First-principles data

Task: estimate the r2SCAN+rVV10 result for CoRu2Cu (P4/mmm) (remark: doubtful).
Answer: unit cell volume (4 atoms) 49.65 Å³